First-principles data

At the EAM (force field) level, Cu5Mo (P-62m, no. 189) shows a volume of the conventional unit cell (Z = 1) of 76.54 Å³.

According to PET-MAD-S 1.6 (machine-learned potential), In3AgAu2Y2Ca (Imm2, no. 44) has a unit cell volume of 830.9 Å³, a number of atoms in the cell of 36 and a volume per atom of 23.08 Å³.

According to LAK, β-titanium has a cell volume of 36.34 Å³ and a number of atoms in the cell of 2.

At the PBEsol level, Ru3Ga (Pm-3m) shows a unit cell volume of 54.30 Å³, a number of formula units Z of 1 and a volume per atom of 13.57 Å³.

At the PBEsol level, Ga2Cu2SSe3 (C2, no. 5) shows a volume of the unit cell (16 atoms) of 329.8 Å³ and a volume per atom of 20.61 Å³.

According to r²SCAN, PaSc3Os4 (Im-3m) has a unit-cell volume of 279.0 Å³ and a number of formula units Z of 2.

According to PET-OMat-S (machine-learned potential), NiCu3 (Pmmm) has a cell volume (4 atoms) of 45.90 Å³.

According to r²SCAN, half-Heusler TiPtGe (F-43m) has a cell volume of 210.6 Å³, a number of formula units Z of 4 and a volume per atom of 17.55 Å³.

At the PBEsol level, LaScS2 (P4/mmm) shows a unit cell volume (Z = 1) of 85.60 Å³ and a volume per atom of 21.40 Å³.

According to LDA, CsCl-type YMg has a unit cell volume (2 atoms) of 50.98 Å³ and a volume per atom of 25.49 Å³.

At the r²SCAN level, Ni3Sc2Ge5 (Cmc2_1, no. 36) shows a unit cell volume (Z = 4) of 604.8 Å³.

According to r²SCAN, SnSiO4 (P63mc) has a unit cell volume of 267.2 Å³, a number of formula units Z of 2 and a volume per atom of 22.26 Å³.

At the r²SCAN level, CsPbSb (C2/m) shows a unit cell volume (12 atoms) of 520.1 Å³.

At the PET-OMAD-S (machine-learned potential) level, ordered W0.5Mo0.5N (P-6m2, no. 187) shows a cell volume V of 79.08 Å³, a number of atoms in the cell of 8 and a volume per atom of 9.886 Å³.

According to PET-OMAD-S (machine-learned potential), SnPdTe2 (R-3m, no. 166) has a cell volume V (hexagonal axes) of 298.7 Å³, a number of formula units Z of 3 and a volume per atom of 24.89 Å³.

At the MACE-MPA-0 (machine-learned potential) level, Sr2Si3O8 (C2/m, no. 12) shows a cell volume V (Z = 2) of 303.5 Å³.

At the r²SCAN level, La3IrIn (P21/m) shows a unit cell volume (Z = 2) of 312.5 Å³.

At the MS-PBEl level, omega-Nb (P6/mmm) shows a unit-cell volume (3 atoms) of 54.62 Å³.

According to MS-B86bl, magnesium scandium selenide (P-42m, no. 111) has a cell volume of 214.9 Å³, a number of atoms in the cell of 7 and a volume per atom of 30.70 Å³.

At the HSE06 level, spinel magnesium gallate shows a cell volume V of 579.6 Å³, a number of atoms in the cell of 56 and a volume per atom of 10.35 Å³.

At the r²SCAN level, Heusler Ru2MnGa (Fm-3m) shows a unit cell volume of 211.7 Å³ and a number of atoms in the cell of 16.

According to r²SCAN, K2CsI3 (P-3m1, no. 164) has a unit cell volume (6 atoms) of 294.2 Å³.

At the HSE06 level, Cd2Cs4Se3S (Cm, no. 8) shows a unit cell volume of 767.7 Å³ and a number of formula units Z of 2.

According to r²SCAN, ZrTi3Sb2P2 (P3m1) has a unit cell volume of 150.6 Å³ and a number of atoms in the cell of 8.